At the HISS level, Cu₂MnS₄Zr (Fmm2) shows a unit cell volume (32 atoms) of 669.0 Å³.